{"formula": "Na2TmSbTe4", "sg": "P2/m", "xc": "r²SCAN+rVV10 shifted to the HSE06 gap", "refractive index at 589 nm nearly normal to the ab plane": 3.61, "RI at 589 nm (vibration direction 4° from a)": 4.88, "refractive index nb at 589 nm": 5.07}
{"formula": "Ba2Cu2Cd2S5", "sg": "#12", "xc": "r²SCAN shifted to the HSE06 gap", "refractive index nearly perpendicular to (100) at a wavelength of 589 nm": 2.51, "n (λ = 589 nm, E at 6° to c)": 2.62, "refractive index nb at 589 nm": 2.70}
{"formula": "BaSnF4 (barium tetrafluorostannate)", "sg": "#63", "xc": "r²SCAN shifted to the HSE06 gap", "refractive index at 589 nm for light polarized along a": 1.64, "refractive index nb at 589 nm": 1.61, "refractive index n in the crystallographic c direction at λ = 589 nm": 1.68}
{"formula": "Ba3CaTc2N6", "sg": "#164", "xc": "r²SCAN shifted to the HSE06 gap", "refractive index for 589 nm light polarised normal to the c axis": 2.67, "refractive index n in the crystallographic c direction at λ = 589 nm": 2.50}
{"formula": "Cs3MgH5", "sg": "#140", "xc": "r²SCAN shifted to the HSE06 gap", "refractive index for 589 nm light polarised normal to the c axis": 1.73, "refractive index n in the crystallographic c direction at λ = 589 nm": 1.74}
{"formula": "Y2ScAlO6", "sg": "#14", "xc": "r²SCAN shifted to the HSE06 gap", "refractive index at 589 nm nearly normal to the ab plane": 1.96, "refractive index nb at 589 nm": 1.99, "RI at 589 nm (vibration direction 6° from a)": 2.00}
{"formula": "TlGdS2", "sg": "#166", "xc": "r²SCAN+rVV10 shifted to the HSE06 gap", "refractive index for 589 nm light polarised normal to the c axis": 2.77, "refractive index n in the crystallographic c direction at λ = 589 nm": 2.83}
{"formula": "RbNaAg2Se2", "sg": "P-3m1", "xc": "r²SCAN+rVV10 shifted to the HSE06 gap", "refractive index for 589 nm light polarised normal to the c axis": 2.81, "refractive index n in the crystallographic c direction at λ = 589 nm": 2.41}
{"formula": "Sr2NBr", "sg": "P63/mmc", "xc": "r²SCAN+rVV10 shifted to the HSE06 gap", "refractive index for 589 nm light polarised normal to the c axis": 2.21, "refractive index n in the crystallographic c direction at λ = 589 nm": 2.23}
{"formula": "K2CeYSe4", "sg": "#10", "xc": "r²SCAN+rVV10 shifted to the HSE06 gap", "n(589 nm, E ⊥ ab)": 2.08, "refractive index nb at 589 nm": 2.20, "refractive index at 589 nm for light polarized along a": 2.20}
{"formula": "Sr2AmNbO6", "sg": "P21/c", "xc": "r²SCAN shifted to the HSE06 gap", "refractive index at 589 nm nearly normal to the ab plane": 2.14, "RI at 589 nm (vibration direction 10° from a)": 2.15, "refractive index nb at 589 nm": 2.17}
{"formula": "CaMnF5", "sg": "#14", "xc": "r²SCAN+U shifted to the HSE06 gap", "refractive index n in the crystallographic c direction at λ = 589 nm": 1.44, "index of refraction for 589 nm light polarized perpendicular to the bc-plane": 1.51, "refractive index nb at 589 nm": 1.52}
{"formula": "C16H11Cl2NOS", "sg": "#2", "xc": "r²SCAN+rVV10 shifted to the HSE06 gap", "n (λ = 589 nm, E at 32° to c)": 1.74, "589 nm refractive index along an indicatrix axis inclined at 29° to b": 1.95, "RI at 589 nm (vibration direction 32° from a)": 2.03}
{"formula": "CoTi2O5 (cobalt dititanate)", "sg": "#63", "xc": "r²SCAN+U shifted to the HSE06 gap", "refractive index at 589 nm for light polarized along a": 2.26, "refractive index nb at 589 nm": 2.38, "refractive index n in the crystallographic c direction at λ = 589 nm": 2.25}
{"formula": "C14H12O6S3", "sg": "#15", "xc": "r²SCAN+rVV10 shifted to the HSE06 gap", "RI at 589 nm (vibration direction 37° from a)": 1.60, "refractive index nb at 589 nm": 1.99, "n (λ = 589 nm, E at 51° to c)": 2.56}
{"formula": "NaLi2GdBi2", "sg": "#164", "xc": "r²SCAN shifted to the HSE06 gap", "refractive index for 589 nm light polarised normal to the c axis": 3.72, "refractive index n in the crystallographic c direction at λ = 589 nm": 3.68}